First-principles data

Compound; Space group; Method; Result
ZnGeO3; Pmma; r²SCAN; "formation energy relative to the convex hull 88 meV atom⁻¹; E_coh 4.46 eV/atom; theoretical density 5.22 g cm⁻³"
Fe₂VSe₄; Cm; r²SCAN; "formation energy relative to the convex hull 66 meV atom⁻¹; E_coh 4.01 eV/atom; theoretical density 5.90 g cm⁻³"
Rb₃YU₂Te₆; C2/m; r2SCAN+rVV10; "formation energy relative to the convex hull 1 meV atom⁻¹; E_coh 4.21 eV/atom; theoretical density 5.72 g cm⁻³; E_form (SOC) -1.352 eV/atom"
Na3Mg2NpO6; C2/m; r2SCAN+U; "formation energy relative to the convex hull 44 meV atom⁻¹; theoretical density 5.28 g cm⁻³"
CsAcMo2O8; P-3m1; r²SCAN; "formation energy relative to the convex hull 44 meV atom⁻¹; E_coh 5.78 eV/atom; theoretical density 3.98 g cm⁻³; E_form (SOC) -2.597 eV/atom"
CsBe₂SbBr₈; R-3; r2SCAN+rVV10; "formation energy relative to the convex hull 40 meV atom⁻¹; E_coh 3.06 eV/atom; theoretical density 4.25 g cm⁻³; E_form (SOC) -1.121 eV/atom"
C₆H₈ClN₃O₂; P2₁/c; r2SCAN+rVV10; "formation energy relative to the convex hull 409 meV atom⁻¹; E_coh 4.46 eV/atom; theoretical density 1.66 g cm⁻³"
AcInPuO6; P-31c; r2SCAN+U; "formation energy relative to the convex hull 108 meV atom⁻¹; theoretical density 7.82 g cm⁻³"